DFT results

Formula & Symmetry & Theory & Result \\
\hline
Cu$_{2}$PdNi$_{5}$Mn$_{4}$ & I4mm, #107 & PBEsol & volume of the conventional unit cell (Z = 2) 283.8 Å³; volume per atom 11.82 Å³ \\
Zn$_{3}$MgTe$_{4}$ & P-4m2, #115 & PBEsol & volume of the conventional unit cell (8 atoms) 234.0 Å³ \\
Pt$_{2}$RhSc & P4/mmm, #123 & N12-SX & volume of the conventional unit cell (4 atoms) 61.31 Å³ \\
UCuAs2 & P4/nmm & PBEsol & volume of the conventional unit cell (Z = 2) 142.2 Å³; volume per atom 17.78 Å³ \\